Q: What does PET-OMat-S (machine-learned potential) give for CdZn3S4 (space group P-43m)?
A: The formation enthalpy is -0.8 eV per atom.

Q: What does r²SCAN give for MgTaNi14 (space group P4/mmm)?
A: The magnetic moment is 0.5 μB per atom.

Q: What does r2SCAN+rVV10 give for C30H18O6 (space group P-1)?
A: The pressure derivative of the band gap is -94.4 meV/GPa, the theoretical dE_g/d ln V is 1.08 eV, the theoretical change in the smallest direct energy gap per unit volumetric strain is 1.12 eV and the bulk modulus of elasticity is 11.4 GPa.

Q: What does SevenNet-l3i5 (machine-learned potential) give for MnSn6 (space group Cmcm)?
A: The volume is 25 Å3/atom.

Task: estimate the PET-OMat-S (machine-learned potential) result for TaNb5Co2 (space group I4/mmm).
Answer: volume 16 Å3/atom

Task: estimate the r²SCAN result for Pt2CuHg2 (space group I4/mmm).
Answer: magnetic moment 0.0 μB per atom

Q: What does r2SCAN + spin-orbit coupling give for FeAsP (space group P21/c)?
A: The SOC-induced valence-band spin splitting is 0.00 meV, the k-linear spin-splitting coefficient of the valence band is 0.00 eV Å, the magnitude of the conduction-band spin splitting is 0.00 meV and the CB spin-splitting coefficient α is 0.00 eV Å.

Q: What does r²SCAN give for BaPtAs2O5 (space group Pnma)?
A: The formation enthalpy is -1.7 eV per atom.

Q: What does r2SCAN+U give for Li4BaCu3F12 (space group Im-3)?
A: The volume is 11 Å3/atom.

Task: estimate the r2SCAN+rVV10 result for RbTl2ErBr6 (space group R3).
Answer: nearest-neighbour bond length d(Er–Br) 2.75 Å, nearest-neighbour bond length d(Tl–Br) 3.25 Å and nearest-neighbour bond length d(Rb–Br) 3.27 Å

Q: What does SevenNet-l3i5 (machine-learned potential) give for a tin-on-bismuth substitution (site 1 of 2) in Sc4AsSbBi2 (space group P2/m) (1/8 substitution)?
A: The substitution energy is 0.4 eV.

Q: What does r²SCAN give for Ag4P2S7 (space group C2/c)?
A: The energy above hull (E_hull) is 0.0 meV atom⁻¹, the cohesive energy (E_coh) is 3.25 eV per atom and the density ρ is 4.28 g cm⁻³.
Experiment gives it a density of 4.36 g/cm³ (monoclinic, X-ray density, X-ray diffraction).

Q: What does HSE give for Na4PbCl6 (space group Cmcm)?
A: The theoretical electronic band gap is 5.2 eV.

Q: What does r²SCAN give for EuCuP (0001) (space group P63/mmc) (outermost layer a half-occupied layer of Eu, subsurface CuP)?
A: The direction-averaged surface stress (tensile positive) is 0.1 N/m.

Q: What does HSE06 + spin-orbit coupling give for electrons in ZnBeS2 (space group P-4m2)?
A: The Seebeck coefficient α for a doping density of 1e+18/cm³ at 900 K is -641 μV K⁻¹, the Seebeck coefficient α for a doping density of 1e+19/cm³ at 900 K is -444 μV K⁻¹, the Seebeck coefficient α for a doping density of 1e+20/cm³ at 900 K is -252 μV K⁻¹ and the Seebeck coefficient α for a doping density of 1e+21/cm³ at 900 K is -97 μV K⁻¹.

Q: What does GW (G0W0@r2SCAN) give for Y2CoAgO6 (space group R-3) (at the lattice parameters of Y2CoCuO6) (remark: doubtful)?
A: The theoretical electronic band gap is 0.7 eV.

Q: What does r²SCAN give for Nb2VRh (space group P42/mmc)?
A: The density of electronic states at εF is 0.78 per eV per atom.

Task: estimate the r²SCAN result for LuGaO3 (space group P63cm).
Answer: energy above hull (E_hull) 12 meV atom⁻¹, cohesive energy (E_coh) 6.13 eV per atom and density ρ 8.23 g cm⁻³
Experiment gives LuGaO3 (phase not stated) a density of 8.8 g/cm³.

Task: estimate the GGA-PBEsol result for MnFeCoNi (space group I-4m2) (P = 3 GPa).
Answer: volume change -1.215 %

Task: estimate the r2SCAN+rVV10 with HSE06 band edges result for Fm-3m Au(111) on Fm-3m Na2S(111) (remark: this method failed a lab check: a barrier's change between two metals on one substrate).
Answer: Schottky barrier to the conduction band 1.84 eV and Schottky barrier to the valence band 1.75 eV

Q: What does r²SCAN give for Sr2AgAuPd2Si4 (space group C222)?
A: The lowest optical phonon frequency at Γ (imaginary shown as negative) is 60.12 cm⁻¹.

Task: estimate the r²SCAN result for Mg6Ag10In (space group P-31m).
Answer: perceptual lightness L* 88, redness (a*) 2, CIELAB b* (+ yellow, − blue) -4 and metric chroma C*ab 5

Task: estimate the HSE06 + spin-orbit coupling result for valence-band holes in BaYZn3GaO7 (space group P63mc).
Answer: Seebeck coefficient α for a doping density of 1e+18/cm³ at 300 K 746 μV K⁻¹, Seebeck coefficient α for a doping density of 1e+19/cm³ at 300 K 547 μV K⁻¹, Seebeck coefficient α for a doping density of 1e+20/cm³ at 300 K 349 μV K⁻¹ and Seebeck coefficient α for a doping density of 1e+21/cm³ at 300 K 150 μV K⁻¹

Q: What does r2SCAN+rVV10 give for low-temperature triclinic iridium ditelluride?
A: The average volume of iridium atoms by Bader partitioning is 20.1 Å3 and the average volume of tellurium atoms by Bader partitioning is 26.4 Å3.